| Crystal | Space group | Theory | Remark | Result |
|---|---|---|---|---|
| MgAlBO4 | Pnma, #62 | derived from a search for surface states (r2SCAN) | may differ on a face or cut of like energy | share of the crystal's semilocal gap that the face keeps 61 % |
| Co3TiO8 | P63mc | r2SCAN+U | - | electron effective mass 28.00 electron masses |
| La-Sc-Ag compound LaScAg2 | P4/mmm, #123 | r²SCAN | - | interband ε2 (3 eV) 8.2; interband ε2 (5 eV) 5.5 |
| Ac-Tl compound AcTl3 | Pm-3m, #221 | r²SCAN | - | reflectance (450 nm) 72 %; reflectance (550 nm) 73 %; reflectance (633 nm) 74 %; reflectance (650 nm) 75 % |